DFT results

Q: What does DFT (r2SCAN) give for KTl2InF6 (space group I4/m)?
A: The electron mass (in the ab plane) is 0.48 m_e and the electron mass (along c) is 1.1 m_e.